{"compound": "Ta6Mo2Rh", "space_group": "C2/m", "method": "r2SCAN meta-GGA", "L* value": 83, "a* coordinate in CIELAB color space": 0.00, "b* value": 3, "chroma (C*_ab)": 3}
{"compound": "SrInSe2", "space_group": "P4/mmm", "method": "r2SCAN+rVV10", "calculated band gap [eV]": 0.0}
{"compound": "In3AsSe3", "space_group": "Pmn21", "method": "r2SCAN+rVV10", "convex hull distance ΔE_hull [meV per atom]": 18, "cohesive energy E_c [eV atom⁻¹]": 3.30, "crystal density [g/cm³]": 5.34}
{"compound": "Na3Pb2USe6", "space_group": "C2/m", "method": "r2SCAN+rVV10 shifted to the HSE06 gap", "calculated optical absorption onset relative to E_g [eV]": 0.15, "absorption threshold for vertical transitions at α = 10 μm⁻¹ [eV]": 2.50, "absorption coefficient at 589 nm from direct transitions [per μm]": 3.2, "ideal solar cell efficiency for a 0.5 μm thick absorber with direct absorption only [%]": 22.9}
{"compound": "Ba4CaCu3O9", "space_group": "Pm-3n", "method": "r2SCAN meta-GGA", "average QTAIM charge of Ba [e]": 1.54, "average QTAIM charge of Ca [e]": 1.54, "average QTAIM charge of Cu [e]": 1.06, "average QTAIM charge of O [e]": -1.21}
{"compound": "Ba2AuZn3In4", "space_group": "P-4m2", "method": "r2SCAN meta-GGA", "calculated band gap [eV]": 0.0}
{"compound": "La6Ir2Se3S", "space_group": "C2/m", "method": "r2SCAN+rVV10", "Drude plasma frequency [eV]": 2.05, "√⟨v_F²⟩ [×10⁵ m/s]": 2.77, "ρ_0 × λ [×10⁻¹⁶ Ω m²]": 36.7, "ω_p,min [eV]": 1.48, "ω_p,max [eV]": 2.36, "ρ × λ (best axis) [×10⁻¹⁶ Ω m²]": 27.6}
{"compound": "cubic lanthanum monotelluride (100)/orthorhombic ScAlN2(010) [wurtzite (10-10)]", "method": "r2SCAN+rVV10", "shortest distance across the interface [Å]": 2.64, "interface dipole barrier [eV]": 0.94}